Computed values

- Ti3Nb2Cr3N8 (space group Pm): DFT-r2SCAN (remark: another spin order may be lower) magnetic moment 6.42 μB/formula unit
- TaRhGa (space group Pnma): DFT-r2SCAN total spin moment 0.00 μB/formula unit
- tetragonal PdPtFe2 (space group No. 139): DFT-PBE (remark: another spin order may be lower) total magnetic moment per formula unit 6.61 μB
- monoclinic RuY2LiO6 (space group No. 12): DFT-PBEsol (remark: another spin order may be lower) net magnetic moment 2.99 μB/formula unit
- monoclinic Al12Au3Cu2Si (space group No. 12): DFT-r2SCAN net magnetic moment 0.00 μB per formula unit
- tetragonal NiSr2LiO4 (space group No. 139): r2SCAN+U net magnetic moment per f.u. 0.00 μ_B
- tetragonal Cu5MnAs (space group No. 123): DFT-PBEsol (remark: another spin order may be lower) net moment per formula unit 3.98 μB
- orthorhombic Cu2SrGeSe4 (space group No. 40): r2SCANh total magnetic moment per formula unit 0.00 μB
- TiTa10Nb3C7 (space group P3m1): DFT-r2SCAN total magnetic moment 0.00 μB/formula unit
- Ti2Pt3AuAl14 (space group I4/mmm): DFT-r2SCAN net magnetic moment 0.00 μB per formula unit
- tetragonal Ir6FeW (space group No. 123): DFT-r2SCAN total magnetic moment per formula unit 0.00 μB
- monoclinic CuCa2Ge (space group No. 11): DFT-r2SCAN magnetic moment 0.00 μB/formula unit